First-principles data

Q: What does PET-OMat-S (machine-learned potential) give for HfV₂Ta₆C₆ (#71)?
A: The unit cell volume is 381.8 Å³ and the number of atoms in the cell is 30.

Task: estimate the DFT (LDA) result for SrO₂ (#15).
Answer: volume of the unit cell 169.7 Å³ and number of atoms in the cell 12

Q: What does r2SCAN+rVV10 give for natisite-type Li₂TiGeO₅?
A: The unit cell volume (Z = 2) is 191.0 Å³.

Q: What does DFT (LDA) give for CaZn₅ (#191)?
A: The unit cell volume is 95.23 Å³, the number of formula units Z is 1 and the volume per atom is 15.87 Å³.

Q: What does WC give for NiCu₂AgAl (#6)?
A: The unit cell volume (10 atoms) is 131.4 Å³.

Q: What does SevenNet-0 (machine-learned potential) give for Ni₈In₂Sb (#12)?
A: The unit cell volume (Z = 2) is 299.9 Å³ and the volume per atom is 13.63 Å³.

Task: estimate the DFT-PBEsol result for NaAcPo2 (R-3m).
Answer: cell volume (hexagonal axes, 12 atoms) 454.0 Å³

Q: What does r2SCAN+U give for Sr₅Pu₅O₁₈ (#2)?
A: The volume of the conventional unit cell (28 atoms) is 422.2 Å³ and the volume per atom is 15.08 Å³.

Task: estimate the DFT-PBEsol result for Hf₂ZrCrN₄ (#47).
Answer: cell volume 87.24 Å³ and number of atoms in the cell 8

Task: estimate the DFT-r2SCAN result for AgGaGe2P4 (I-4).
Answer: unit cell volume (Z = 2) 330.4 Å³

Q: What does DFT-PBEsol give for half-Heusler HfPtPb?
A: The volume of the conventional unit cell (Z = 4) is 262.2 Å³.

Task: estimate the DFT (LDA) result for Ge2SSe (R-3m).
Answer: conventional cell volume (hexagonal axes, 12 atoms) 245.0 Å³

Q: What does DFT (LDA) give for 1T-NbTe₂ (#164)?
A: The conventional cell volume is 74.46 Å³ and the number of formula units Z is 1.

Task: estimate the optB88-vdW result for LiPS (#11).
Answer: conventional cell volume 115.2 Å³ and number of atoms in the cell 6

Task: estimate the r2SCAN+rVV10 result for L10 AgSbTe₂.
Answer: volume of the conventional unit cell 111.3 Å³, number of formula units Z 1 and volume per atom 27.83 Å³

Task: estimate the DFT-HSE06 result for GaAl₃SbPAs₂ (#38).
Answer: conventional cell volume 380.1 Å³ and number of atoms in the cell 16

Q: What does r2SCAN+D4 give for Lu₂O₂S (#164)?
A: The unit cell volume (5 atoms) is 76.25 Å³.

Q: What does DFT-r2SCAN give for CaAg₂F₈ (#124)?
A: The unit-cell volume is 330.4 Å³ and the number of atoms in the cell is 22.

Task: estimate the r2SCAN+rVV10 result for KLaPbF₆ (#143) (remark: doubtful).
Answer: volume of the unit cell (9 atoms) 137.2 Å³

Task: estimate the PET-OMAD-S (machine-learned potential) result for beta-brass (CuZn).
Answer: unit-cell volume (2 atoms) 24.62 Å³

Q: What does rigid-ion Morse (force field) give for SrCuFeO₃ (#10) (remark: doubtful: it relaxed to a cell whose proportions differ from the given one's by over 8%)?
A: The unit cell volume is 158.8 Å³ and the number of atoms in the cell is 12.

Task: estimate the DFT-PBEsol result for Ag3Au3O4 (R-3m).
Answer: volume of the unit cell (hexagonal axes) 480.6 Å³ and number of atoms in the cell 30

Q: What does DFT-r2SCAN give for rock-salt TiN (#225)?
A: The unit cell volume is 75.76 Å³ and the number of formula units Z is 4.

Q: What does DFT-r2SCAN give for CuAu₂GeSe₄ (#82)?
A: The unit cell volume is 378.6 Å³ and the number of atoms in the cell is 16.

Q: What does DFT-r2SCAN give for zinc-blende CdSe (F-43m)?
A: The cell volume V (Z = 4) is 230.7 Å³ and the volume per atom is 28.84 Å³.

Task: estimate the r2SCAN+rVV10 result for Rb₂GdScO₄ (#60).
Answer: unit-cell volume 509.1 Å³, number of atoms in the cell 32 and volume per atom 15.91 Å³

Q: What does PET-OMat-S (machine-learned potential) give for CsRbI₈ (#7)?
A: The volume of the unit cell is 1044 Å³, the number of atoms in the cell is 20 and the volume per atom is 52.20 Å³.

Task: estimate the r2SCAN+rVV10 result for Sr₂CuO₃ (#71).
Answer: unit cell volume 171.5 Å³, number of atoms in the cell 12 and volume per atom 14.29 Å³

Task: estimate the PBE+D3(BJ) result for vacancy-ordered double perovskite Rb₂SeBr₆.
Answer: unit cell volume (Z = 4) 1170 Å³

Task: estimate the PET-OMat-S (machine-learned potential) result for BC2N (Pmm2).
Answer: unit cell volume (Z = 1) 23.71 Å³

Task: estimate the PET-OMAD-S (machine-learned potential) result for Mg₂Zn₂SeTe₃ (#42).
Answer: volume of the conventional unit cell 924.4 Å³ and number of formula units Z 4

Q: What does r2SCAN+rVV10 give for LiAgZnS₂ (#10)?
A: The cell volume is 173.8 Å³ and the number of atoms in the cell is 10.